Task: estimate the PET-MAD-S 1.6 (machine-learned potential) result for chalcopyrite CuGaSe2 in I-42d.
Answer: conventional cell volume 350.1 Å³, number of formula units Z 4 and volume per atom 21.88 Å³